* YAu2Zn6 (space group P4/mmm): DFT (r2SCAN) L* 86, CIELAB a* -2, CIE 1976 b* coordinate 4, CIELAB chroma C* 5